AlSiCN (Pmn2₁); DFT-r2SCAN; unit cell volume (8 atoms): 83.12 Å³; volume per atom: 10.39 Å³
CdHgZnSe₃ (P3m1); PET-MAD-S 1.6 (machine-learned potential); volume of the conventional unit cell (Z = 1): 162.0 Å³; volume per atom: 27.00 Å³
ZnCdCu₂F₈ (I422); PBEsol+U; conventional cell volume: 272.8 Å³; number of atoms in the cell: 24; volume per atom: 11.37 Å³
Ta₈VCr₃Fe₄ (P4/mmm); DFT-PBEsol; volume of the conventional unit cell (Z = 1): 225.7 Å³
TiSnS₄ (Imma); DFT-PBEsol; volume of the conventional unit cell: 507.3 Å³; number of formula units Z: 4; volume per atom: 21.14 Å³
ScBSO₂ (Cc); DFT-PBE; unit-cell volume (Z = 4): 253.7 Å³; volume per atom: 12.69 Å³
LaAcCl₆ (P6̄); r2SCAN+rVV10; volume of the unit cell (8 atoms): 219.8 Å³
ScCoIn (Pnma); DFT-r2SCAN; unit cell volume (12 atoms): 219.1 Å³; volume per atom: 18.26 Å³
SrRh₁₂B₆ (R3̄m); DFT-r2SCAN; unit cell volume (hexagonal axes): 721.1 Å³; number of atoms in the cell: 57; volume per atom: 12.65 Å³
Cs₂TlRhCl₆ (Fm3̄m); vdW-DF2; unit cell volume (40 atoms): 1276 Å³; volume per atom: 31.91 Å³
Zr₂In₉ (P3̄m1); DFT-r2SCAN; conventional cell volume: 264.9 Å³; number of atoms in the cell: 11
carbon disulphide (Pnma); r2SCAN+D3(BJ); volume of the conventional unit cell (Z = 4): 311.5 Å³
Sr₃CaCu₂ (P4/mmm); DFT (LDA); unit cell volume (6 atoms): 179.7 Å³
Mn22GaC6 (P-1); DFT-r2SCAN; volume of the conventional unit cell (29 atoms): 310.3 Å³
Zr₂TiCu₃ (P4/mmm); DFT-PBEsol; conventional cell volume (Z = 1): 94.71 Å³
NaYHg2S4 (C2/m); DFT-r2SCAN; unit cell volume: 396.3 Å³; number of atoms in the cell: 16; volume per atom: 24.77 Å³